Simulation summary

Calculations on Cr$_2$IrC$_2$ [Immm] with PBE yield a total spin moment of 0.00 μB per formula unit.
Calculations on NpMo$_2$O$_6$ [P4$_2$/mnm] with r²SCAN+U yield a total spin moment of 7.00 μB per formula unit.
Calculations on KPdGe [C2/m] with r²SCAN+rVV10 yield a total spin moment of 0.00 μB per formula unit.
With PBEsol, we obtain for Co$_2$PtPd [P4/mmm] a total spin moment of 4.48 μB per formula unit.
With OFR2, we obtain for YbAgGe [P$\bar{6}$2m] a total spin moment of 0.00 μB per formula unit.
With r2SCAN, we obtain for Gd$_{12}$TaNb$_3$O$_{28}$ [C2/m] (remark: the magnetic order is undecided) a total spin moment of 28.00 μB per formula unit.
With PBEsol, we obtain for MnZnSe$_2$ [P3m1] (remark: other calculations of this phase find no net moment) a total spin moment of 5.00 μB per formula unit.
Calculations on KBaCoF$_6$ [R$\bar{3}$m] with r²SCAN+U yield a total spin moment of 0.00 μB per formula unit.
Calculations on NaAgGa$_2$O$_4$ [I$\bar{4}$] with HSE06 yield a total spin moment of 0.00 μB per formula unit.
With r²SCAN+rVV10, we obtain for InTe5 [Cm] a total spin moment of 0.00 μB per formula unit.
Calculations on Y$_2$Co$_2$Ga [P4/mbm] with LDA yield a total spin moment of 0.38 μB per formula unit.
With r²SCAN+rVV10, we obtain for Cs$_2$LiGdCl$_6$ elpasolite a total spin moment of 7.0 μB per formula unit.
With r²SCAN+rVV10, we obtain for HfV2N [P4/nmm] a total spin moment of 0.00 μB per formula unit.
With PBE+U, we obtain for Eu3Ni7B2 [P-6m2] (remark: another spin order may be lower) a total spin moment of 21.28 μB per formula unit.
With r2SCAN, we obtain for Ag$_2$HPO$_4$ [Pmn2$_1$] a total spin moment of 0.00 μB per formula unit.
With HISS, we obtain for VCl$_2$ [C2/m] a total spin moment of 0.00 μB per formula unit.
With PBE, we obtain for BaMnSb2 [I4/mmm] (remark: not the ground state) a total spin moment of 4.12 μB per formula unit.
Calculations on MnCoNi$_2$B$_2$ [Fmm2] with PW91 (remark: another spin order may be lower) yield a total spin moment of 2.81 μB per formula unit.
With rev-vdW-DF2, we obtain for PbBiCuO$_2$S [P4/nmm] a total spin moment of 0.00 μB per formula unit.
With r²SCAN+rVV10, we obtain for TlCdAsS3 [Cmce] a total spin moment of 0.00 μB per formula unit.
Calculations on Pd$_3$FePt$_4$ [P4/mmm] with PBEsol+SOC (remark: another spin order may be lower) yield a total spin moment of 3.75 μB per formula unit.
Calculations on Ba$_2$IrCuO$_6$ [I4/m] with r2SCAN (remark: doubtful; other calculations of this phase find no net moment) yield a total spin moment of 2.81 μB per formula unit.
Calculations on Tl8SeSBr4 [I-4] with r2SCAN yield a total spin moment of 0.00 μB per formula unit.
With rev-vdW-DF2, we obtain for Sn$_2$TeBr$_2$ [R$\bar{3}$m] a total spin moment of 0.00 μB per formula unit.
With HSE06, we obtain for TiCuAl [Imma] a total spin moment of 1.47 μB per formula unit.
With PBEsol+SOC, we obtain for EuAg5 [F-43m] (remark: another spin order may be lower) a total spin moment of 7.10 μB per formula unit.
Calculations on Ni(BF$_4$)F [C2/c] with r²SCAN+U yield a total spin moment of 0.00 μB per formula unit.
With rev-vdW-DF2, we obtain for HfSe$_4$ [P2$_1$/m] a total spin moment of 0.00 μB per formula unit.
With r2SCAN, we obtain for Cu$_7$Ge [Pmmn] a total spin moment of 0.00 μB per formula unit.
Calculations on ZrCu$_2$BeAl$_2$ [Cmmm] with r2SCAN yield a total spin moment of 0.00 μB per formula unit.
With r2SCAN, we obtain for CdGa$_4$Bi$_4$S [R3m] a total spin moment of 0.00 μB per formula unit.
With HSE06, we obtain for pyrite-type CdS$_2$ a total spin moment of 0.00 μB per formula unit.